compound  space group  system  functional  remark  substitution energy [eV]
In2NP  Cm  Si-on-P substitution (site 3 of 3), on 1 of 9 sublattice sites  MACE-MPA-0 (machine-learned potential)  -  1.35
InSn3  I4/mmm  Cd-on-In substitution, on 1 of 9 sublattice sites  DFT-HSE06  -  0.13
ZnAlPS  R3m  B-on-Zn substitution, on 1 of 16 sublattice sites  MS0  doubtful: it includes the strain energy of another functional's geometry  3.65
SiSSe  P-1  O substituting for S, 1 in 12  r2SCAN+D3(BJ)  -  -2.37
Sr3ScCrO6  R-3c  Cl-on-O substitution, on 1 of 24 sublattice sites  DFT-r2SCAN  not the ground state  4.26
IrO2  P42/mnm  As substituting for O, 1 in 16  DFT-HSE06  -  3.81
AuCu I  -  Cr-on-Cu substitution, on 1 of 16 sublattice sites  DFT-r2SCAN  -  0.17
monoclinic Lu2O3  C2/m  S substituting for O (site 2 of 5), 1 in 18  SevenNet-l3i5 (machine-learned potential)  -  4.10
InGaNAs  Pmc21  C-on-N substitution, on 1 of 8 sublattice sites  DFT-HSE06  doubtful: it includes the strain energy of another functional's geometry  2.38
Ba3SiO5  I4/mcm  Ru-on-Si substitution, on 1 of 4 sublattice sites  DFT-PBEsol  -  8.35
RuH  Fm-3m  Ti substituting for Ru, 1 in 16  DFT-PBEsol  -  -2.37
Sc2CrIr5B2  P4/mbm  V substituting for Cr, 1 in 4  DFT-r2SCAN  -  -0.83